r²SCAN+U run on gamma-CuMoO₄ finished: volume of the conventional unit cell = 460.4 Å³, number of formula units Z = 6
r²SCAN+rVV10 run on Sm₃Ni₆Sb₅ (P2₁/m, No. 11) finished: volume of the conventional unit cell = 526.7 Å³, number of atoms in the cell = 28
r²SCAN+rVV10 run on InAlS2 (I4/mcm) finished: conventional cell volume (16 atoms) = 357.4 Å³
PET-OMat-S (machine-learned potential) run on Mo6LiS8 (R-3) finished: unit cell volume (hexagonal axes) = 827.2 Å³, number of atoms in the cell = 45
r2SCAN meta-GGA run on RbBa₃Bi₄O₁₂ (R32, No. 155) finished: cell volume (hexagonal axes, 60 atoms) = 973.8 Å³
r2SCAN meta-GGA run on Bi₇Ta₃O₁₈ (P1, No. 1) finished: conventional cell volume = 821.0 Å³, number of atoms in the cell = 56
r2SCAN meta-GGA run on Ni₂PdPt₉ (P4/mmm, No. 123) finished: conventional cell volume (Z = 1) = 175.7 Å³, volume per atom = 14.64 Å³
RPBE+D3 run on Mg₂Zn₄Se₃Te₃ (P3m1, No. 156) finished: cell volume = 325.8 Å³, number of formula units Z = 1
DFT (PBE) run on La₂(CN₂)NCl (Cmmm, No. 65) finished: cell volume V = 517.4 Å³, number of atoms in the cell = 28
DFT (PBEsol) run on TiWO₅ (I4mm, No. 107) finished: volume of the conventional unit cell = 242.6 Å³, number of formula units Z = 2, volume per atom = 17.33 Å³
r2SCAN meta-GGA run on PrRhO3 (Pnma) finished: unit cell volume = 247.4 Å³, number of atoms in the cell = 20
SevenNet-0 (machine-learned potential) run on B2 NiSi finished: cell volume V = 23.16 Å³, number of atoms in the cell = 2
DFT-LDA run on HfZn₃ (Fm3̄m, No. 225) finished: cell volume (Z = 4) = 229.0 Å³, volume per atom = 14.31 Å³
PET-OMat-S (machine-learned potential) run on Zn₂SiSe₄ (Fd3̄m, No. 227) finished: cell volume (Z = 8) = 1221 Å³, volume per atom = 21.80 Å³
vdW-DF2 run on PdCuAl₂ (Fm3̄m, No. 225) finished: unit cell volume = 237.1 Å³, number of atoms in the cell = 16
r2SCAN meta-GGA run on Sr₃Ca₂Si₂N₆ (C2/c, No. 15) finished: cell volume = 810.2 Å³, number of atoms in the cell = 52, volume per atom = 15.58 Å³
r2SCAN meta-GGA run on Mn₂Pd₃Ag (P4/mmm, No. 123) finished: volume of the unit cell (Z = 1) = 91.14 Å³
PET-OMAD-S (machine-learned potential) run on Ti₂InN MAX phase finished: unit cell volume (8 atoms) = 112.1 Å³
r²SCAN+rVV10 run on RbLi2Sc3O6 (P-3m1) finished: unit-cell volume = 137.4 Å³, number of atoms in the cell = 12
r2SCAN meta-GGA run on PdSe (P6₃/mmc, No. 194) finished: conventional cell volume = 73.69 Å³, number of formula units Z = 2
DFT-LDA run on ScAlIr₂ (P4/mmm, No. 123) finished: cell volume = 57.46 Å³, number of formula units Z = 1
r2SCAN meta-GGA run on Li₂PtH₆ (Fm3̄m, No. 225) finished: cell volume V = 299.5 Å³, number of formula units Z = 4, volume per atom = 8.320 Å³
r2SCAN meta-GGA run on BaTa2O6 (C2/m) finished: volume of the conventional unit cell (18 atoms) = 282.1 Å³, volume per atom = 15.67 Å³
DFT (PBEsol) run on As2Sb2SeTe5 (Cm) finished: conventional cell volume = 569.8 Å³, number of formula units Z = 2